DFT results

Crystal; Space group; Theory; Result
LaCrFeC2; I-4m2; r2SCAN; "La 5d orbital occupancy per atom 2.0; La 4f orbital occupancy per atom 0.2; occupied La 4f band center relative to the Fermi level -1.93 eV; Cr 3d orbital occupancy per atom 5.0; occupied Cr 3d band center relative to the Fermi level -2.66 eV; Fe 3d orbital occupancy per atom 6.7"
Sc2ZrIr2; P-3m1; r2SCAN; "Sc 3d orbital occupancy per atom 1.8; occupied Sc 3d band center relative to the Fermi level -2.02 eV; Zr 4d orbital occupancy per atom 3.0; occupied Zr 4d band center relative to the Fermi level -2.82 eV; Ir 5d orbital occupancy per atom 8.1; occupied Ir 5d band center relative to the Fermi level -2.97 eV"
Hf2Ni3PdAl2; P-4m2; r2SCAN; "Hf 5d orbital occupancy per atom 3.1; occupied Hf 5d band center relative to the Fermi level -3.09 eV; Ni 3d orbital occupancy per atom 8.9; occupied Ni 3d band center relative to the Fermi level -2.21 eV; Pd 4d orbital occupancy per atom 9.2; occupied Pd 4d band center relative to the Fermi level -4.30 eV"
SrCaCr(PO4)2; P-1; r2SCAN+U; "Cr 3d orbital occupancy per atom 4.4; band center ε_3d − E_VBM of occupied Cr states -1.32 eV; P 3p orbital occupancy per atom 1.0; band center ε_3p − E_VBM of occupied P states -6.71 eV; O 2p orbital occupancy per atom 5.1; band center ε_2p − E_VBM of occupied O states -4.43 eV"
tetragonal double perovskite strontium zinc tungstate; -; r2SCAN; "Zn 3d orbital occupancy per atom 9.9; band center ε_3d − E_VBM of occupied Zn states -4.03 eV; W 5d orbital occupancy per atom 3.1; band center ε_5d − E_VBM of occupied W states -4.35 eV; O 2p orbital occupancy per atom 5.1; band center ε_2p − E_VBM of occupied O states -2.27 eV"
MgHfZr; P4/nmm; r2SCAN; "Hf 5d orbital occupancy per atom 3.0; occupied Hf 5d band center relative to the Fermi level -1.53 eV; Zr 4d orbital occupancy per atom 3.3; occupied Zr 4d band center relative to the Fermi level -1.37 eV"
RuPt8; I4/mmm; r2SCAN; "Ru 4d orbital occupancy per atom 7.0; occupied Ru 4d band center relative to the Fermi level -3.26 eV; Pt 5d orbital occupancy per atom 8.9; occupied Pt 5d band center relative to the Fermi level -3.51 eV"
MgCd3Te4; P-43m; r2SCAN+rVV10; "Cd 4d orbital occupancy per atom 10; band center ε_4d − E_VBM of occupied Cd states -8.13 eV; Te 5s orbital occupancy per atom 1.9; band center ε_5s − E_VBM of occupied Te states -10.58 eV; Te 5p orbital occupancy per atom 5.1; band center ε_5p − E_VBM of occupied Te states -1.82 eV"
LiCdZn2F8; C2/m; r2SCAN; "Cd 4d orbital occupancy per atom 9.9; occupied Cd 4d band center relative to the Fermi level -5.18 eV; Zn 3d orbital occupancy per atom 9.8; occupied Zn 3d band center relative to the Fermi level -3.78 eV; F 2p orbital occupancy per atom 5.7; occupied F 2p band center relative to the Fermi level -2.27 eV"
La2SnO5; Pbam; r2SCAN; "Sn 5p orbital occupancy per atom 0.9; band center ε_5p − E_VBM of occupied Sn states -3.65 eV; O 2p orbital occupancy per atom 4.9; band center ε_2p − E_VBM of occupied O states -2.00 eV"
ScCoSi2; Immm; r2SCAN; "Sc 3d orbital occupancy per atom 2.0; occupied Sc 3d band center relative to the Fermi level -2.37 eV; Co 3d orbital occupancy per atom 8.1; occupied Co 3d band center relative to the Fermi level -2.02 eV; Si 3p orbital occupancy per atom 2.9; occupied Si 3p band center relative to the Fermi level -3.71 eV"
K2CdPb; Cmcm; r2SCAN; "Pb 6p orbital occupancy per atom 3.9; band center ε_6p − E_VBM of occupied Pb states -1.10 eV"
BaMn4O8; I4/m; r2SCAN+U; "Ba 5p orbital occupancy per atom 5.9; occupied Ba 5p band center relative to the Fermi level -12.76 eV; Mn 3d orbital occupancy per atom 4.8; occupied Mn 3d band center relative to the Fermi level -4.78 eV; O 2p orbital occupancy per atom 5.0; occupied O 2p band center relative to the Fermi level -4.21 eV"
Sr4AlBi4; P42/nmc; r2SCAN+rVV10; "Al 3p orbital occupancy per atom 2.1; Bi 6s orbital occupancy per atom 1.8; occupied Bi 6s band center relative to the Fermi level -10.08 eV; Bi 6p orbital occupancy per atom 4.4; occupied Bi 6p band center relative to the Fermi level -1.26 eV"
BaSr2GaO4F; I4/mcm; r2SCAN; "Ba 5p orbital occupancy per atom 5.9; band center ε_5p − E_VBM of occupied Ba states -10.70 eV; Ga 4s orbital occupancy per atom 0.5; band center ε_4s − E_VBM of occupied Ga states -4.63 eV; Ga 4p orbital occupancy per atom 0.8; band center ε_4p − E_VBM of occupied Ga states -2.41 eV"
Ni2FeSe3; P2_1/m; r2SCAN+rVV10; "Ni 3d orbital occupancy per atom 8.8; occupied Ni 3d band center relative to the Fermi level -2.24 eV; Fe 3d orbital occupancy per atom 6.5; occupied Fe 3d band center relative to the Fermi level -3.60 eV; Se 4p orbital occupancy per atom 4.5; occupied Se 4p band center relative to the Fermi level -3.97 eV"